Computed values

We ran r²SCAN+U+rVV10 on orthorhombic ordered TiI0.5Br1.5 [Pmn21, No. 31] and found that its mean Ti Bader volume is 12.9 Å³, its mean I Bader volume is 42.7 Å³ and its mean Br Bader volume is 35.7 Å³.

We ran r²SCAN+rVV10 on monoclinic C6H6AgLiN4 [P21/c, No. 14] and found that its mean Li Bader volume is 3.2 Å³, its mean Ag Bader volume is 25.1 Å³, its mean C Bader volume is 11.2 Å³, its mean N Bader volume is 21.7 Å³ and its mean H Bader volume is 6.3 Å³.

When tetragonal AuCu6Pd [P4/mmm, No. 123] is calculated with DFT (r2SCAN), the mean Pd Bader volume is 15.7 Å³, the mean Cu Bader volume is 11.3 Å³ and the mean Au Bader volume is 17.9 Å³.

We ran DFT (r2SCAN) on RuZnGe4 [I4/mcm] and found that its mean Ru Bader volume is 16.6 Å³, its mean Zn Bader volume is 12.3 Å³ and its mean Ge Bader volume is 17.1 Å³.

We ran r²SCAN+rVV10 on C18H15Cl2NO3 [P-1] and found that its mean C Bader volume is 9.2 Å³, its mean H Bader volume is 6.4 Å³, its mean O Bader volume is 16.8 Å³, its mean N Bader volume is 22.0 Å³ and its mean Cl Bader volume is 30.7 Å³.

When hexagonal Al5Ir2 [P63/mmc, No. 194] is calculated with DFT (r2SCAN), the mean Ir Bader volume is 37.2 Å³ and the mean Al Bader volume is 6.7 Å³.

We ran DFT (r2SCAN) on monoclinic Zn2IrLa2 [C2/m, No. 12] and found that its mean La Bader volume is 24.6 Å³, its mean Ir Bader volume is 27.9 Å³ and its mean Zn Bader volume is 22.7 Å³.

We ran DFT (r2SCAN) on triclinic RbVO8I2 [P-1, No. 2] and found that its mean Rb Bader volume is 26.7 Å³, its mean V Bader volume is 7.1 Å³, its mean I Bader volume is 16.6 Å³ and its mean O Bader volume is 16.0 Å³.

When orthorhombic Mn2LaCaO6 [Pmn21, No. 31] is calculated with r²SCAN+U, the mean Ca Bader volume is 11.5 Å³, the mean La Bader volume is 16.8 Å³, the mean Mn Bader volume is 6.9 Å³ and the mean O Bader volume is 11.7 Å³.

When tetragonal Ga12PdLa2 [P4/nbm, No. 125] is calculated with DFT (r2SCAN), the mean La Bader volume is 22.9 Å³, the mean Pd Bader volume is 19.7 Å³ and the mean Ga Bader volume is 19.0 Å³.

We ran DFT (r2SCAN) on tetragonal Cr5S4 [I4/m, No. 87] and found that its mean Cr Bader volume is 11.3 Å³ and its mean S Bader volume is 22.9 Å³.

We ran DFT (r2SCAN) on tetragonal GaZrIr2 [I4/mmm, No. 139] and found that its mean Ir Bader volume is 19.9 Å³, its mean Zr Bader volume is 11.5 Å³ and its mean Ga Bader volume is 12.0 Å³.

We ran DFT (r2SCAN) on LaYIn6 [P4/mmm] and found that its mean La Bader volume is 23.5 Å³, its mean Y Bader volume is 17.6 Å³ and its mean In Bader volume is 27.6 Å³.

We ran DFT (r2SCAN) on monoclinic LiCmO2 [P21/c, No. 14] and found that its mean Li Bader volume is 3.0 Å³, its average Bader volume of Cm is 16.9 Å³ and its mean O Bader volume is 14.2 Å³.

We ran DFT (r2SCAN) on tetragonal Ga4Rh5Ni [P4/mmm, No. 123] and found that its mean Ni Bader volume is 10.4 Å³, its mean Rh Bader volume is 16.0 Å³ and its mean Ga Bader volume is 10.7 Å³.

We ran DFT (r2SCAN) on monoclinic UAg2S3 [C2/m, No. 12] and found that its mean Ag Bader volume is 21.0 Å³, its mean U Bader volume is 19.8 Å³ and its mean S Bader volume is 25.4 Å³.